DFT results

Crystal; Space group; Case; Theory; Remark; Result
hexagonal lanthanum sesquioxide; -; nearest-neighbor N_O–V_La pair; PBE0; -; "binding energy (N_O^{0} + V_La^{3-} → (N_O-V_La)^{3-}, positive = bound) 0.04 eV; binding energy (N_O^{1-} + V_La^{3-} → (N_O-V_La)^{4-}, positive = bound) -0.71 eV"
HfO2; Pca21; Al on Hf's site next to Al on Hf's site; HSE06 hybrid DFT; the host may rearrange around Al_Hf–Al_Hf(0); binding energy (Al_Hf^{0} + Al_Hf^{0} → (Al_Hf-Al_Hf)^{0}, positive = bound) 1.43 eV
wurtzite gallium mononitride; -; nearest-neighbor Ge_Ga–Sn_Ga pair; HSE06 hybrid DFT; -; binding energy (Ge_Ga^{1+} + Sn_Ga^{1+} → (Ge_Ga-Sn_Ga)^{2+}, positive = bound) -0.46 eV
monoclinic zirconium(IV) oxide; P21/c, #14; nearest-neighbor Ga_Zr–La_Zr pair; HSE06 hybrid DFT; the host may rearrange around Ga_Zr–La_Zr(0); binding energy (neutral pair from neutral constituents, positive = bound) 1.98 eV
hafnium zirconate; Pc, #7; nearest-neighbor Ga_Hf–La_Hf pair, ordered alloy phase; PBE0; the host may rearrange around Ga_Hf–La_Hf(0); binding energy (Ga_Hf^{0} + La_Hf^{0} → (Ga_Hf-La_Hf)^{0}, positive = bound) 1.68 eV
zincblende cadmium(II) telluride; F-43m, #216; nearest-neighbor Ga_Cd–V_Cd pair; HSE06 hybrid DFT; -; "binding energy (Ga_Cd^{1+} + V_Cd^{0} → (Ga_Cd-V_Cd)^{1+}, positive = bound) 0.23 eV; binding energy (Ga_Cd^{1+} + V_Cd^{2-} → (Ga_Cd-V_Cd)^{1-}, positive = bound) 0.66 eV"
wurtzite aluminium nitride; P63mc, #186; nearest-neighbor S_N–N_i pair; PBE0; the host may rearrange around S_N–N_i(+2); binding energy (S_N^{1+} + N_i^{1+} → (S_N-N_i)^{2+}, positive = bound) -1.31 eV
zincblende gallium monoarsenide; F-43m, #216; nearest-neighbor O_As–Se_As pair; HSE06 hybrid DFT; -; binding energy (O_As^{1+} + Se_As^{1+} → (O_As-Se_As)^{2+}, positive = bound) -0.16 eV
carbon; Fd-3m, #227; nearest-neighbor N_C–P_C pair; HSE06 hybrid DFT; -; "binding energy (Fermi energy at the valence band edge, positive = bound) -0.74 eV; binding energy (Fermi energy at mid-gap, positive = bound) -0.15 eV; binding energy (Fermi energy at the conduction band edge, positive = bound) 1.75 eV; binding energy (neutral pair from neutral constituents, positive = bound) 2.46 eV"
InGaZnO4; P2/m; Ga on Zn's site next to N on O's site, an ordered alloy; HSE06 hybrid DFT; -; "binding energy (Fermi energy at mid-gap, positive = bound) 0.24 eV; binding energy (Fermi energy at the conduction band edge, positive = bound) 0.87 eV; binding energy (neutral pair from neutral constituents, positive = bound) 1.73 eV"
2H-tungsten(IV) selenide; P63/mmc, #194; nearest-neighbor Cl_Se–V_W pair; r2SCAN meta-GGA; -; "binding energy (Cl_Se^{1+} + V_W^{1-} → (Cl_Se-V_W)^{0}, positive = bound) 1.61 eV; binding energy (Cl_Se^{1+} + V_W^{2-} → (Cl_Se-V_W)^{1-}, positive = bound) 1.99 eV"
quartz (silicon(IV) oxide); P3221, #154; nearest-neighbor As_Si–Mg_Si pair; HSE06 hybrid DFT; "As_Si–Mg_Si(-3) has rearranged away from the named sites; the host may rearrange around As_Si–Mg_Si(-3); As_Si–Mg_Si(-3) may not be converged"; binding energy (As_Si^{1-} + Mg_Si^{2-} → (As_Si-Mg_Si)^{3-}, positive = bound) -1.46 eV
Cu2O; Pn-3m; Mg on Cu's site next to Na on Cu's site; HSE06 hybrid DFT; -; binding energy (Mg_Cu^{1+} + Na_Cu^{0} → (Mg_Cu-Na_Cu)^{1+}, positive = bound) 0.61 eV
alpha-Al2O3; R-3c; Ge on Al's site next to N on O's site; HSE06 hybrid DFT; Ge_Al–N_O(+4) may not be converged; binding energy (Ge_Al^{1+} + N_O^{3+} → (Ge_Al-N_O)^{4+}, positive = bound) -1.11 eV
4H-SiC; P63mc; B on C's site next to O on C's site; r2SCAN meta-GGA; -; "binding energy (B_C^{1-} + O_C^{2+} → (B_C-O_C)^{1+}, positive = bound) 1.07 eV; binding energy (B_C^{1-} + O_C^{1+} → (B_C-O_C)^{0}, positive = bound) 0.72 eV; binding energy (B_C^{1-} + O_C^{0} → (B_C-O_C)^{1-}, positive = bound) 0.43 eV"
beta-Ga2O3; C2/m; S on O's site next to interstitial H; r2SCAN meta-GGA; -; "binding energy (S_O^{2+} + H_i^{1+} → (S_O-H_i)^{3+}, positive = bound) -0.52 eV; binding energy (S_O^{0} + H_i^{1+} → (S_O-H_i)^{1+}, positive = bound) 0.00 eV"